r2SCAN predicts that tetragonal LaW₂N₃ (space group I4/mmm, #139) has a cell volume V of 335.0 Å³ and a number of atoms in the cell of 24.

LDA predicts that monoclinic CuPb₂As₃ (space group Cc, #9) has a cell volume V (24 atoms) of 644.0 Å³.

r2SCAN gives ScRhO3 (space group R-3) a cell volume V (hexagonal axes, Z = 6) of 334.2 Å³.

r2SCAN predicts that orthorhombic Ba₂AsO₃N (space group Pnma, #62) has a cell volume V of 485.2 Å³ and a number of atoms in the cell of 28.

r²SCANh gives monoclinic LaMoO₄ (space group P2₁/c, #14) a cell volume V (Z = 4) of 319.4 Å³.

PET-OMat-S (machine-learned potential) gives PbSiGe6 (space group Amm2) a cell volume V of 410.5 Å³ and a number of formula units Z of 2.

r2SCAN predicts that orthorhombic ZrTi₂N₃ (space group Immm, #71) has a cell volume V (12 atoms) of 125.0 Å³.

r²SCAN+rVV10 predicts that hexagonal K₆MnTe₄ (space group P6₃mc, #186) has a cell volume V of 852.9 Å³ and a number of atoms in the cell of 22.

SevenNet-0 (machine-learned potential) predicts that Pb3SSe2 (space group C2/m) has a cell volume V (Z = 2) of 348.9 Å³.

SevenNet-0 (machine-learned potential) predicts that CsCl-type ruthenium aluminide has a cell volume V of 27.19 Å³, a number of formula units Z of 1 and a volume per atom of 13.60 Å³.

PBEsol gives Y3Pt (space group Pnma) a cell volume V (Z = 4) of 425.6 Å³.

PET-OMat-S+D3(BJ) (machine-learned potential) predicts that rhombohedral krypton (space group R-3m, #166) has a cell volume V (hexagonal axes, 9 atoms) of 466.8 Å³.

LDA gives Cu3RhAl4 (space group Cmmm) a cell volume V of 202.2 Å³ and a number of atoms in the cell of 16.

HSE06 predicts that orthorhombic bismuth oxysulfide (space group Pnnm, #58) has a cell volume V of 178.4 Å³ and a number of atoms in the cell of 10.

SevenNet-0 (machine-learned potential) gives tetragonal V₃Ta₂MoC₆ (space group P4mm, #99) a cell volume V (Z = 1) of 121.0 Å³ and a volume per atom of 10.08 Å³.

SevenNet-0 (machine-learned potential) gives orthorhombic VPSe (space group Immm, #71) a cell volume V of 183.8 Å³, a number of formula units Z of 4 and a volume per atom of 15.32 Å³.

r2SCAN predicts that HfMoGe (space group Pnma) has a cell volume V of 204.8 Å³, a number of atoms in the cell of 12 and a volume per atom of 17.07 Å³.

r²SCAN+rVV10 predicts that monoclinic Ca₂Si₅N₈ (space group Cc, #9) has a cell volume V (Z = 4) of 716.4 Å³ and a volume per atom of 11.94 Å³.

r2SCAN gives trigonal rubidium aluminum sulfate (space group P-3m1, #164) a cell volume V of 172.6 Å³ and a number of formula units Z of 1.

LDA gives IrCoNi2Si2 (space group P4mm) a cell volume V (Z = 1) of 68.51 Å³.

PBEsol predicts that TaVGe (space group Pnma) has a cell volume V of 178.7 Å³, a number of formula units Z of 4 and a volume per atom of 14.89 Å³.

PBE gives tetragonal yttrium nickel borocarbide (space group I4/mmm, #139) a cell volume V of 130.6 Å³, a number of atoms in the cell of 12 and a volume per atom of 10.88 Å³.

optB88-vdW predicts that Ba2ZrS4 (space group I4/mmm) has a cell volume V (14 atoms) of 390.2 Å³ and a volume per atom of 27.87 Å³.

MACE-MPA-0 (machine-learned potential) predicts that orthorhombic K₄BiAsO₅ (space group Amm2, #38) has a cell volume V of 495.5 Å³ and a number of formula units Z of 2.

r²SCAN+rVV10 predicts that TlRhZrS4 (space group C2/c) has a cell volume V (Z = 4) of 604.5 Å³.

HSE06 gives Al15VW8O48 (space group P312) a cell volume V of 669.6 Å³ and a number of formula units Z of 1.

r2SCAN predicts that triclinic Na₂BiAuO₄ (space group P-1, #2) has a cell volume V (Z = 2) of 248.3 Å³ and a volume per atom of 15.52 Å³.

PET-OMat-S (machine-learned potential) predicts that cubic Sc₃BSn (space group Pm-3m, #221) has a cell volume V (5 atoms) of 101.0 Å³.

r2SCAN gives orthorhombic Y₂ZnS₄ (space group Pnma, #62) a cell volume V of 672.6 Å³ and a number of formula units Z of 4.

PET-OMat-S (machine-learned potential) predicts that hexagonal Co₆ZrSiGe₅ (space group P6mm, #183) has a cell volume V (13 atoms) of 170.0 Å³.

PBE predicts that Y2O2Se (space group P-3m1) has a cell volume V (5 atoms) of 87.51 Å³.

r2SCAN predicts that Nb6Fe7Al16 (space group Fm-3m) has a cell volume V (116 atoms) of 1669 Å³.